Formula & Space group & System & Theory & Remark & Result \\
\hline
Hg2CdZnS4 & I-42m & electrons & r²SCAN + spin-orbit coupling & The undoped crystal's own electrons and holes change the coefficient by 10 μV/K or more up to 10¹⁸ per cm³ at 900 K, and the second set's often at heavier doping and lower temperature too. Those values hang on the gap, and on giving electrons and holes the same relaxation time. r2SCAN usually makes a gap too narrow. HSE06 gives these bands a gap of 1.38 eV & S (300 K, doping 1e+18 cm⁻³) -205 μV K⁻¹; S (300 K, doping 1e+19 cm⁻³) -69 μV K⁻¹; S (300 K, doping 1e+20 cm⁻³) -22 μV K⁻¹ \\
LiNiPaSe3 & P21/m & - & r²SCAN & - & average electron effective mass 17.00 mₑ \\
LuTeCl & No. 59 & - & r²SCAN + spin-orbit coupling & - & spin-splitting energy ΔE (VB) 0.00 meV; k-linear spin-splitting coefficient of the valence band 0.00 eV Å; conduction-band spin splitting 0.00 meV; linear spin-splitting coefficient of the conduction band 0.00 eV Å \\
ScCu₄In & No. 216 & - & r²SCAN & metallic, and in good metals electrons carry most of the heat & B/G 1.89; speed of sound (longitudinal) 5.23 km/s; speed of sound (transverse waves) 2.92 km/s; mean sound velocity v_m 3.25 km/s; θ_D 397 K; glass limit of κ_lat 1.0 W m⁻¹ K⁻¹ \\
MnAg₃S₄ & No. 121 & - & r²SCAN & - & ΔE_f -0.29 eV per atom \\
Nb₂BS MAX phase & - & spin-orbit: if heavy & r²SCAN & - & 300 K resistivity of 8-nm-wide square nanowires from r2SCAN, corrected for spin-orbit interaction where applicable 30.6 μΩ-cm \\
Ba₂NiPd₃Sb₄ & No. 115 & - & r²SCAN & - & electric field gradient (EFG) V_zz at barium nuclei 1.77 ×10²¹ V/m²; electric field gradient asymmetry η at the barium nucleus 0.31; absolute value of eQV_zz/h at the barium nucleus 10.1 MHz; highest zero-field quadrupole resonance frequency of the Ba nuclei 5.12 MHz; electric field gradient (EFG) V_zz at nickel nuclei -0.93 ×10²¹ V/m²; electric field gradient asymmetry η at the nickel nucleus 0.00 \\
Pd₂TaAl & No. 123 & - & r²SCAN & - & ΔE_f -0.59 eV per atom \\
KMgSb & No. 129 & T = 300 K & r²SCAN+rVV10 & - & median velocity of phonons carrying heat along the worst-conducting direction 1.0 km/s; median lifetime of the phonons responsible for heat conduction along the hardest heat-flow direction 15 ps \\
GaSb & - & migration of the Au interstitial, 1+ charge state & HSE & - & migration energy (E_m) for three-dimensional transport 0.32 eV \\
AgCuAl6 & Fm-3m & neutral Cu-on-Al antisite, 32-atom cell, from the pure elements & MACE-MPA-0 (machine-learned potential) & - & formation enthalpy -0.29 eV \\
ZrRuOsAl & No. 216 & - & MACE-MPA-0 (machine-learned potential) & - & ΔE_f -0.55 eV per atom \\